First-principles data

formula & space group & system & method & remark & result \\
\hline
tetragonal AgBi4F13 & #82 & Bi vacancy & HSE06 hybrid DFT & - & E(-2/-3) - E_VBM 0.81 eV; E_CBM - E(-2/-3) 4.85 eV \\
orthorhombic BaPa2F11 & #72 & - & r2SCAN meta-GGA & - & g(EF) 0.56 per eV per atom \\
HfTaO4 & I41md & - & PET-OMat-S (machine-learned potential) & - & B0 227 GPa \\
trigonal SnBi4Se7 & #164 & - & HSE06 hybrid DFT & - & calculated direct gap Eg,dir 0.728 eV; hole eff. mass (directional harmonic avg.) 0.303 m_e \\
trigonal CdMnTeO6 & #163 & - & r2SCAN+U & - & saturation magnetisation μ_0M_s 0.33 T \\
orthorhombic BaLa2O4 & #62 & diffusion of interstitial O, ion charge: -2, path: the easiest & HSE06 on a learned potential's paths & - & migration energy 0.91 eV \\
(1 0 0) monoclinic MnNbS5 surface & #11 & terminated by S over S, S and Nb & r2SCAN+rVV10 & - & on-site magnetic moment μ of the outermost Mn atoms 2.98 μ_B \\
rhombohedral Rb2Sn2O3 & #166 & - & r2SCAN meta-GGA & - & ab-plane effective electron mass 0.42 m_e; me*[001] 0.62 m_e \\
amorphous Nb58Ti27Ga15 oxide & - & - & r2SCAN+rVV10 & a learned potential made the glass & ion-clamped dielectric constant 4.61; static dielectric constant κ 25.6 \\
monoclinic Sr2Fe2Ge2C & #12 & - & r2SCAN meta-GGA & - & germanium electric field gradient (Vzz) 11.1 ×10²¹ V/m²; EFG asymmetry (Ge) 0.49; unsigned quadrupole coupling constant (QCC) of Ge 52.4 MHz; position of the highest-frequency peak in the germanium NQR spectrum 8.56 MHz; carbon electric field gradient (Vzz) -3.07 ×10²¹ V/m²; EFG asymmetry (C) 0.09 \\
rhombohedral Nd3TmO6 & #148 & - & HSE06 hybrid DFT & - & HSE06 BTE lattice thermal conductivity κL in the best-conducting direction at 300 K 10.09 W/mK \\
Fd-3m magnesium aluminate (110) on top of F-43m cadmium sulfide (110) & - & - & r2SCAN+rVV10 & - & work of separation 1.02 J m-2; minimum atom–atom distance between film and substrate 2.26 Å; interface dipole -0.350 eV \\
orthorhombic LaLuO3 & - & - & r2SCAN+D3(BJ)-ATM & - & mean atomic volume 14.5 Å^3/atom \\
cubic double perovskite Ba2MgWO6 & - & hole transport & r2SCAN+SOC & - & (PF/τ)_max (300 K) 36 ×10¹⁰ W/(m K² s); (PF/τ)_max (600 K) 62 ×10¹⁰ W/(m K² s); (PF/τ)_max (900 K) 72 ×10¹⁰ W/(m K² s) \\
monoclinic Bi2Hg3S2Cl8 & #12 & - & r2SCAN+rVV10 & - & electron effective mass m* 1.40 m_e \\
(1 0 0) monoclinic MnNi4Ge surface & #12 & 15.0 Å film & HSE06 hybrid DFT & - & WF 3.93 eV \\